crystal, symmetry, functional, result
SrCaCu2P2, "P-3m1, no. 164", r2SCAN, cell volume V 116.8 Å³; number of formula units Z 1
RbBaHf6N9, "P312, no. 149", r2SCAN, cell volume V 253.0 Å³; number of formula units Z 1
MgSc2O, "R3m, no. 160", MACE-MPA-0 (machine-learned potential), "cell volume V (hexagonal axes, Z = 3) 207.1 Å³"
BaTlAs, "P3m1, no. 156", r2SCAN+D4, cell volume V (3 atoms) 100.2 Å³